Calculated properties

crystal; space group; functional; interband ε2 averaged over 800–2500 nm
BCo2NiSc; P4/mmm; r²SCAN; 29
Ga3Y2Zn; Imm2; r²SCAN; 20